Calculated properties

Compound  Symmetry  Functional  Result
Sc$_{5}$Ir$_{4}$Ag  P4/mmm  r2SCAN  interband ε2 (3 eV) 7.5; interband ε2 (5 eV) 17
CaYPtAu  Amm2  r2SCAN  interband ε2 (0.5 eV) 42; interband ε2 (0.75 eV) 44; interband ε2 (1 eV) 32; interband ε2 (1.25 eV) 27; interband ε2 (1.5 eV) 16; interband ε2 (2 eV) 8.8
In$_{4}$SbAs$_{3}$  P$\bar{4}$3m  r2SCAN+rVV10  interband ε2 (0.5 eV) 2.8; interband ε2 (0.75 eV) 2.7; interband ε2 (1 eV) 2.8; interband ε2 (1.25 eV) 3.0; interband ε2 (1.5 eV) 3.5; interband ε2 (2 eV) 11
C$_{16}$H$_{6}$CuN$_{8}$  P$\bar{1}$  r2SCAN+rVV10  interband ε2 (0.5 eV) 5.3; interband ε2 (0.75 eV) 2.2; interband ε2 (1 eV) 0.59; interband ε2 (1.25 eV) 2.5; interband ε2 (1.5 eV) 0.84; interband ε2 (2 eV) 1.2
La$_{2}$Au$_{4}$ZnBi  P$\bar{3}$m1  r2SCAN  interband ε2 (3 eV) 11; interband ε2 (5 eV) 5.8
Sc$_{5}$Zn$_{2}$Ga$_{5}$  Immm  r2SCAN  interband ε2 (0.5 eV) 47; interband ε2 (0.75 eV) 24; interband ε2 (1 eV) 30; interband ε2 (1.25 eV) 33; interband ε2 (1.5 eV) 31; interband ε2 (2 eV) 23
Y$_{6}$CN$_{2}$S$_{2}$  C2/m  r2SCAN  interband ε2 (3 eV) 4.3; interband ε2 (5 eV) 5.3
Cs$_{2}$InSbI$_{6}$  R$\bar{3}$  r2SCAN+rVV10  interband ε2 (3 eV) 3.6; interband ε2 (5 eV) 1.2
K2FeIrO6  Fm-3m  r2SCAN+U  interband ε2 (0.5 eV) 2.2; interband ε2 (0.75 eV) 20; interband ε2 (1 eV) 10; interband ε2 (1.25 eV) 3.6; interband ε2 (1.5 eV) 7.1; interband ε2 (2 eV) 6.7
La$_{3}$Cu$_{2}$Al$_{7}$  R$\bar{3}$m  r2SCAN  interband ε2 (0.5 eV) 46; interband ε2 (0.75 eV) 38; interband ε2 (1 eV) 41; interband ε2 (1.25 eV) 38; interband ε2 (1.5 eV) 38; interband ε2 (2 eV) 31
AuSe$_{3}$  Pnma  r2SCAN+rVV10  interband ε2 (3 eV) 8.6; interband ε2 (5 eV) 7.6
La$_{2}$GeAs  Cmcm  r2SCAN+rVV10  interband ε2 (3 eV) 12; interband ε2 (5 eV) 7.0
Hf4SiN3  P63/mmc  r2SCAN  interband ε2 (0.5 eV) 63; interband ε2 (0.75 eV) 43; interband ε2 (1 eV) 45; interband ε2 (1.25 eV) 52; interband ε2 (1.5 eV) 32; interband ε2 (2 eV) 24
HfRhAl  P$\bar{6}$2m  r2SCAN  interband ε2 (3 eV) 15; interband ε2 (5 eV) 10
TiTa$_{3}$C$_{2}$As$_{2}$  P3m1  r2SCAN  interband ε2 (3 eV) 15; interband ε2 (5 eV) 11
La$_{4}$BiSbTe$_{2}$  P2/m  r2SCAN+rVV10  interband ε2 (0.5 eV) 1.6; interband ε2 (0.75 eV) 0.54; interband ε2 (1 eV) 0.31; interband ε2 (1.25 eV) 0.46; interband ε2 (1.5 eV) 1.3; interband ε2 (2 eV) 5.7
La3Cu2Zn2Si4  Immm  r2SCAN  interband ε2 (0.5 eV) 32; interband ε2 (0.75 eV) 27; interband ε2 (1 eV) 22; interband ε2 (1.25 eV) 20; interband ε2 (1.5 eV) 19; interband ε2 (2 eV) 20
La$_{2}$MgNi$_{2}$  Cmmm  r2SCAN  interband ε2 (0.5 eV) 53; interband ε2 (0.75 eV) 47; interband ε2 (1 eV) 32; interband ε2 (1.25 eV) 28; interband ε2 (1.5 eV) 29; interband ε2 (2 eV) 17
MnRhGa$_{2}$  P4/mmm  r2SCAN  interband ε2 (3 eV) 12; interband ε2 (5 eV) 8.3
Sc$_{2}$Rh$_{3}$Zn  P$\bar{3}$m1  r2SCAN  interband ε2 (0.5 eV) 36; interband ε2 (0.75 eV) 45; interband ε2 (1 eV) 44; interband ε2 (1.25 eV) 34; interband ε2 (1.5 eV) 27; interband ε2 (2 eV) 16
MoPd$_{4}$Pt$_{4}$  I4/mmm  r2SCAN  interband ε2 (3 eV) 15; interband ε2 (5 eV) 5.0
Ta$_{2}$VGa$_{2}$  P4/mbm  r2SCAN  interband ε2 (3 eV) 14; interband ε2 (5 eV) 9.7
Ba2AgAu4Ge3  P-4m2  r2SCAN  interband ε2 (3 eV) 8.4; interband ε2 (5 eV) 5.8
In2Ta3S6  R32  r2SCAN  interband ε2 (3 eV) 9.6; interband ε2 (5 eV) 10
La$_{3}$Zn$_{4}$Ge$_{4}$  C2/m  r2SCAN  interband ε2 (0.5 eV) 40; interband ε2 (0.75 eV) 25; interband ε2 (1 eV) 23; interband ε2 (1.25 eV) 22; interband ε2 (1.5 eV) 24; interband ε2 (2 eV) 20
Sr7Nb6O21  R-3  r2SCAN  interband ε2 (0.5 eV) 1.3; interband ε2 (0.75 eV) 26; interband ε2 (1 eV) 2.1; interband ε2 (1.25 eV) 0.20; interband ε2 (1.5 eV) 0.11; interband ε2 (2 eV) 0.07
WFe$_{2}$  Fd$\bar{3}$m  r2SCAN  interband ε2 (0.5 eV) 52; interband ε2 (0.75 eV) 59; interband ε2 (1 eV) 47; interband ε2 (1.25 eV) 33; interband ε2 (1.5 eV) 30; interband ε2 (2 eV) 32
Ce$_{6}$B$_{2}$C$_{3}$Br$_{3}$  P2/m  r2SCAN  interband ε2 (0.5 eV) 32; interband ε2 (0.75 eV) 18; interband ε2 (1 eV) 13; interband ε2 (1.25 eV) 12; interband ε2 (1.5 eV) 8.3; interband ε2 (2 eV) 7.5
Nb  Fddd  r2SCAN  interband ε2 (0.5 eV) 41; interband ε2 (0.75 eV) 34; interband ε2 (1 eV) 32; interband ε2 (1.25 eV) 30; interband ε2 (1.5 eV) 28; interband ε2 (2 eV) 30
LaScSi$_{4}$  Pbam  r2SCAN  interband ε2 (3 eV) 13; interband ε2 (5 eV) 8.5
Ti$_{4}$Ir$_{5}$Zn  P4/mmm  r2SCAN  interband ε2 (0.5 eV) 103; interband ε2 (0.75 eV) 31; interband ε2 (1 eV) 23; interband ε2 (1.25 eV) 25; interband ε2 (1.5 eV) 21; interband ε2 (2 eV) 25
Sc$_{2}$RhSi  Amm2  r2SCAN  interband ε2 (3 eV) 14; interband ε2 (5 eV) 8.4